Task: estimate the PBEsol result for FePI [Pmn21].
Answer: unit cell volume 106.0 Å³, number of formula units Z 2 and volume per atom 17.66 Å³

Task: estimate the PET-OMat-S (machine-learned potential) result for Cd3Hg2Te5 [R3m].
Answer: unit cell volume (hexagonal axes) 1099 Å³, number of formula units Z 3 and volume per atom 36.63 Å³

Q: What does PBEsol give for LaGeSi [I4_1md]?
A: The cell volume V is 265.2 Å³ and the number of atoms in the cell is 12.

Task: estimate the r²SCAN+rVV10 result for PaNSe [P4/nmm].
Answer: volume of the conventional unit cell (6 atoms) 105.1 Å³

Task: estimate the r²SCAN result for NdNi4B [P6/mmm].
Answer: volume of the unit cell 151.1 Å³ and number of atoms in the cell 12

Task: estimate the r²SCAN+SOC result for AgCuAl2 [Cmme].
Answer: volume of the unit cell (Z = 4) 237.1 Å³

Task: estimate the PBE+D3 result for InAlN2 [Cm].
Answer: volume of the unit cell 209.8 Å³ and number of atoms in the cell 16

Task: estimate the r²SCAN0 result for PtAl7F24 [P-1].
Answer: unit cell volume (32 atoms) 367.0 Å³ and volume per atom 11.47 Å³